DFT (r2SCAN) predicts that SrAg4Ge2 [Cmmm, no. 65] has a bulk modulus K of 73 GPa.
DFT (PBEsol) gives Sc2Au3Ag [P4mm, no. 99] a bulk modulus K of 129 GPa.
DFT (r2SCAN) gives NaTm(SO4)2 [P21/m] a bulk modulus K of 42 GPa.
DFT (r2SCAN) predicts that BaPt2P3 [P21/c, no. 14] has a bulk modulus K of 96 GPa.
PET-OMat-S (machine-learned potential) predicts that Ca4PtPd [C2/m] has a bulk modulus K of 19 GPa.
DFT (r2SCAN) gives La5MgZn4 [P4/mmm] a bulk modulus K of 45 GPa.
DFT (r2SCAN) predicts that CoRuGaGe [F-43m] has a bulk modulus K of 196 GPa.
DFT (r2SCAN) predicts that CaRhBN [P4/nmm] has a bulk modulus K of 149 GPa.
r2SCAN+rVV10 gives TlNbOBr4 [C2, no. 5] a bulk modulus K of 21 GPa.
PET-OMat-S (machine-learned potential) gives AlGa2As2Sb [P3m1, no. 156] a bulk modulus K of 53 GPa.
r2SCAN+rVV10 predicts that HfSbS4 [C2/m, no. 12] has a bulk modulus K of 36 GPa.
DFT (r2SCAN) predicts that Nb3WMo [C2/m, no. 12] has a bulk modulus K of 219 GPa.
DFT (r2SCAN) gives SrYPd2Ga2 [P-3m1, no. 164] a bulk modulus K of 70 GPa.
r2SCAN+U gives MnZrV2O6 [P1, no. 1] a bulk modulus K of 185 GPa.
DFT-LDA predicts that SnGeSe2 [P4/mmm] has a bulk modulus K of 63 GPa.
DFT (r2SCAN) predicts that β-gallia [C2/m, no. 12] has a bulk modulus K of 182 GPa. As measured, Ga2O3 (C2/m) has a bulk modulus of 185 GPa (β, 298 K, Voigt average of measured single-crystal stiffnesses).
DFT (r2SCAN) gives Ca2YNbO6 [C2/m, no. 12] a bulk modulus K of 154 GPa.
DFT (r2SCAN) predicts that La2Ir4Ge3As [P-4m2, no. 115] has a bulk modulus K of 163 GPa.
DFT (r2SCAN) predicts that ZrTiAs2 [P-3m1] has a bulk modulus K of 125 GPa.
DFT (r2SCAN) predicts that CuAl4 [I4/mmm] has a bulk modulus K of 105 GPa.
r2SCAN+U predicts that LiMg8Mn2ScV3O15 [Cm] has a bulk modulus K of 164 GPa.
DFT (r2SCAN) gives Mg2Ni2Sn [Immm, no. 71] a bulk modulus K of 90 GPa.
DFT (r2SCAN) predicts that Ba5Ag4Zn [P4/mmm] has a bulk modulus K of 25 GPa.
DFT (r2SCAN) gives Sc2Rh4ZnSn [R-3m, no. 166] a bulk modulus K of 172 GPa.
DFT (r2SCAN) gives BaSrMgWO6 [F-43m] a bulk modulus K of 140 GPa.
DFT (r2SCAN) gives Sc5MgZr4 [P4/mmm, no. 123] a bulk modulus K of 64 GPa.
DFT (r2SCAN) predicts that TaNi2Zn [P4/mmm, no. 123] has a bulk modulus K of 193 GPa.
DFT (r2SCAN) predicts that cubic strontium disilicide has a bulk modulus K of 63 GPa. Experiment gives it a bulk modulus of 50.3 GPa (SrSi2 type).
DFT (r2SCAN) predicts that ZnOs2O6 [P42/mnm, no. 136] has a bulk modulus K of 228 GPa.
MACE-MPA-0 (machine-learned potential) gives Ca4Co2NiPtN4 [Fmmm, no. 69] a bulk modulus K of 102 GPa.
DFT (r2SCAN) gives Mn2Se3 [C2/m, no. 12] a bulk modulus K of 44 GPa.
DFT (r2SCAN) gives TiTaCrIr [F-43m, no. 216] a bulk modulus K of 245 GPa.